DFT results

1. LiBaLaTeO6 [F-43m]: GGA-PBEsol conventional cell volume 503.0 Å³, number of formula units Z 4, volume per atom 12.57 Å³
2. tetragonal Al3Rh2Mn [P4/mmm]: HSE volume of the conventional unit cell (Z = 1) 81.97 Å³
3. fluorite-type Ga2Pt [Fm-3m]: MACE-MPA-0 (machine-learned potential) unit cell volume 216.9 Å³, number of formula units Z 4
4. AgCuGa2Se4 [I-4]: GGA-PBEsol volume of the conventional unit cell (Z = 2) 365.7 Å³
5. Co4Zn3Ge3 [P-3m1]: r²SCAN conventional cell volume (Z = 1) 132.6 Å³
6. PdSi [C2/m]: r²SCAN volume of the unit cell (16 atoms) 243.2 Å³
7. CaLaY4 [C2/m]: r²SCAN unit cell volume 424.3 Å³, number of formula units Z 2
8. trigonal Pb2STe [P3m1]: GGA-PBEsol cell volume 119.6 Å³, number of formula units Z 1, volume per atom 29.91 Å³
9. tetragonal Ru2MgGe2 [I4/mmm]: optB88-vdW conventional cell volume 176.6 Å³, number of atoms in the cell 10, volume per atom 17.66 Å³
10. hexagonal AuLaSb [P-6m2]: r²SCAN unit cell volume (Z = 2) 164.1 Å³
11. rhombohedral NiLaH6 [R-3m]: r²SCAN unit cell volume (hexagonal axes, 24 atoms) 215.0 Å³
12. orthorhombic WHfCs2B2O9 [P212121]: r²SCAN volume of the unit cell (60 atoms) 1078 Å³, volume per atom 17.97 Å³
13. hexagonal PtPrP [P63/mmc]: r²SCAN cell volume V (Z = 4) 248.2 Å³, volume per atom 20.68 Å³
14. A15 Ta3Au [Pm-3n]: GGA-PBEsol unit-cell volume (8 atoms) 138.8 Å³
15. zinc-blende SnGe: LDA unit cell volume 221.3 Å³, number of atoms in the cell 8, volume per atom 27.67 Å³
16. triclinic Zr7O8N4 [P1]: HSE unit cell volume 230.1 Å³, number of atoms in the cell 19
17. rhombohedral Sb2Te3: optB86b-vdW unit cell volume (hexagonal axes, Z = 3) 489.1 Å³, volume per atom 32.61 Å³
18. monoclinic Pt4Hf2Mg2SbAs3 [C2]: GGA-PBEsol conventional cell volume (24 atoms) 466.7 Å³, volume per atom 19.45 Å³
19. monoclinic Sn2CaGe2O9 [C2]: rigid-ion Morse (force field) (remark: doubtful: it relaxed to a cell whose proportions differ from the given one's by over 8%) conventional cell volume 410.8 Å³, number of formula units Z 2
20. Co2NI [P-4m2]: GGA-PBEsol unit cell volume 60.93 Å³, number of formula units Z 1
21. orthorhombic GaAlZn2Au4La2 [C222]: r²SCAN cell volume 419.9 Å³, number of formula units Z 2, volume per atom 21.00 Å³
22. orthorhombic MgYbSi [Pnma]: r²SCAN cell volume 261.2 Å³, number of atoms in the cell 12
23. Mg2ZnTe3 [Cc]: r2SCAN+rVV10 unit cell volume (Z = 4) 757.9 Å³
24. orthorhombic SnHfPb2O6 [Pmm2]: MACE-MPA-0 (machine-learned potential) unit-cell volume (Z = 1) 143.9 Å³
25. rhombohedral InTe [R3m]: LDA unit cell volume (hexagonal axes) 410.9 Å³, number of atoms in the cell 12
26. tetragonal Sn2Ru [I4/mcm]: r²SCAN cell volume (12 atoms) 234.9 Å³
27. HfPtPd2Ge2 [P2/m]: GGA-PBE conventional cell volume 199.6 Å³, number of atoms in the cell 12, volume per atom 16.63 Å³
28. CsRbAgSb [Ama2]: LDA unit-cell volume 568.6 Å³, number of atoms in the cell 16
29. orthorhombic InCoCa [Pnma]: r²SCAN (remark: doubtful: a missing or small moment may come from starting with too little spin, or none) volume of the conventional unit cell (12 atoms) 247.8 Å³
30. orthorhombic Nb7HfN8 [Cmmm]: PET-OMAD-S (machine-learned potential) volume of the conventional unit cell (Z = 2) 339.7 Å³, volume per atom 10.61 Å³
31. tetragonal Hf2GdGe2 [I4/mmm]: PET-OMat-S (machine-learned potential) volume of the conventional unit cell (10 atoms) 217.9 Å³
32. hexagonal Ag5Pt [P-6m2]: GGA-PBEsol conventional cell volume 97.56 Å³, number of formula units Z 1